First-principles data

1. InAl3As2P2 in #156: rMS-RPBEl unit cell volume 187.8 Å³, number of formula units Z 1
2. cubic KNbO3: GGA-PBEsol volume of the unit cell 63.02 Å³, number of atoms in the cell 5, volume per atom 12.60 Å³
3. MgIn2GeN4 in #121: HSE12 cell volume V (Z = 2) 214.7 Å³
4. Au2Ag in Immm: r²SCAN conventional cell volume 104.7 Å³, number of atoms in the cell 6
5. GeSi2 in #164: r²SCAN volume of the unit cell 251.2 Å³, number of formula units Z 4
6. Zr2GeO6 in #15: r²SCAN volume of the unit cell 775.4 Å³, number of formula units Z 8
7. Cu8SbAs3 in Amm2: GGA-PBE unit cell volume (24 atoms) 360.9 Å³, volume per atom 15.04 Å³
8. Mo4As3 in #12: r²SCAN unit-cell volume (Z = 4) 444.9 Å³
9. ScOF in #166: SevenNet-0 (machine-learned potential) unit cell volume (hexagonal axes, Z = 6) 201.4 Å³
10. Hf2Ta2C2SbP in #187: GGA-PBEsol cell volume 119.6 Å³, number of atoms in the cell 8
11. TmCd2 in #191: r²SCAN unit cell volume 70.05 Å³, number of atoms in the cell 3
12. RhNiAl2 in P4/mmm: r²SCAN unit cell volume (Z = 1) 50.03 Å³
13. SnCd2Te3 in #139: GGA-PBE unit-cell volume 356.4 Å³, number of formula units Z 2
14. Ti3Pb in #63: GGA-PBEsol unit-cell volume 286.6 Å³, number of atoms in the cell 16
15. CsLu7Se11 in #64: B3LYP cell volume V 4598 Å³, number of atoms in the cell 152
16. C12H14N2O3S in #2: r2SCAN+rVV10 unit cell volume (64 atoms) 585.0 Å³, volume per atom 9.140 Å³
17. La2MgPb in #194: MACE-MPA-0 (machine-learned potential) unit cell volume 254.0 Å³, number of atoms in the cell 8, volume per atom 31.75 Å³
18. SbSeBr in #11: r2SCAN+D4 volume of the conventional unit cell (6 atoms) 186.7 Å³
19. Sr2ZrHfO6 in P4/mmm: SevenNet-0 (machine-learned potential) unit cell volume (10 atoms) 145.0 Å³, volume per atom 14.50 Å³
20. MgGa2SnO6 in P-3m1: r2SCAN+D3(BJ) cell volume (Z = 1) 115.3 Å³
21. Ra3Fe4CrO12 in #5: PBE+U cell volume 703.2 Å³, number of atoms in the cell 40
22. AgZn4 in #71: r²SCAN unit cell volume (Z = 2) 148.0 Å³, volume per atom 14.80 Å³
23. BeZnSnPbP4 in I-4: HISS cell volume V (Z = 2) 341.7 Å³, volume per atom 21.36 Å³
24. Rb2LiZrOF5 in #107: optPBE-vdW volume of the unit cell (Z = 2) 315.0 Å³